DFT results

Compound	Space group	Method	Conventional cell volume [Å³]	Number of atoms in the cell
PrFe2GaBi	I4mm	LDA	185.0	10